DFT-HSE06 gives the (11-20) facet of trigonal Bi2Rb3Cs3 (No. 156) (16.1 Å thick) (remark: doubtful: it includes the strain energy of another functional's geometry) a surface energy γ of 0.18 J m-2.
vdW-DF2 predicts that the (010) facet of anticotunnite magnesium silicide (10.4 Å thick) (remark: doubtful: it includes the strain energy of another functional's geometry) has a surface energy γ of 0.73 J m-2.